Computed values

SOGGA gives Sn5Te (C2/m, no. 12) a unit-cell volume of 311.4 Å³, a number of atoms in the cell of 12 and a volume per atom of 25.95 Å³.
GGA-PBEsol predicts that V8N (P42/mnm) has a unit-cell volume of 218.2 Å³ and a number of formula units Z of 2.
GGA-PBE gives Pb3C2Ge (P3m1) a unit-cell volume of 278.4 Å³, a number of formula units Z of 2 and a volume per atom of 23.20 Å³.
PET-OMAD-S (machine-learned potential) predicts that Cs2Pb2Cl3Br3 (P4mm, no. 99) has a unit-cell volume (10 atoms) of 383.6 Å³.
r²SCAN gives Mg5In6Ga (Immm, no. 71) a unit-cell volume of 542.0 Å³ and a number of formula units Z of 2.
r²SCAN predicts that Cu2AgInTiSe4 (P-42m, no. 111) has a unit-cell volume of 228.0 Å³ and a number of atoms in the cell of 9.
r²SCAN predicts that Mg2CdHg4Se7 (R3m) has a unit-cell volume (hexagonal axes) of 1197 Å³, a number of formula units Z of 3 and a volume per atom of 28.50 Å³.
PET-OMat-S (machine-learned potential) predicts that AgSn2Sb (R-3m, no. 166) has a unit-cell volume (hexagonal axes, 12 atoms) of 323.9 Å³.
MACE-MPA-0 (machine-learned potential) predicts that NbIr (Cmmm, no. 65) has a unit-cell volume of 130.4 Å³ and a number of formula units Z of 4.
HSEsol predicts that NaCuAl2Te4 (I-4) has a unit-cell volume (Z = 2) of 478.4 Å³ and a volume per atom of 29.90 Å³.
r2SCAN+U gives CoFe2GeO6 (R3, no. 146) a unit-cell volume (hexagonal axes, 30 atoms) of 300.3 Å³ and a volume per atom of 10.01 Å³.
GGA-PBEsol gives CsPbInCl6 (P312, no. 149) a unit-cell volume (Z = 1) of 322.1 Å³ and a volume per atom of 35.79 Å³.
mBEEF gives TiOsIrIn (F-43m, no. 216) a unit-cell volume of 244.1 Å³, a number of formula units Z of 4 and a volume per atom of 15.25 Å³.
PET-OMAD-S (machine-learned potential) gives SrSc2InGe (I4mm, no. 107) a unit-cell volume of 258.4 Å³ and a number of formula units Z of 2.
r2SCAN+rVV10 predicts that Sn3S4Se2 (P3m1, no. 156) has a unit-cell volume of 217.4 Å³ and a number of formula units Z of 1.
LDA gives Ba2CuAu (R3m) a unit-cell volume (hexagonal axes, Z = 3) of 416.5 Å³ and a volume per atom of 34.71 Å³.